| Formula | Symmetry | System | Theory | Remark | Theoretical smallest direct gap [eV] |
|---|---|---|---|---|---|
| Sb3Cl14Br | I4/m | - | DFT-HSE06 | - | 1.345 |
| GeSe3 | P2_1/m | +1.6% biaxial strain in (001), no Poisson relaxation | r2SCAN+rVV10 | doubtful: the gap is so narrow that the bands may be crossed or inverted | 0.383 |